Simulation summary

formula	space group	case	functional	electron band mass [m₀]
AgMnBr₃	C2/m, no. 12	-	r2SCAN	0.30
BaAl2O4	P6322	-	PBEsol	0.43
monoclinic CaGeTeSe	P2/m, No. 10	-	PBEsol	0.20
CuGaSi2O6	R3	at 10 GPa	PBEsol	0.38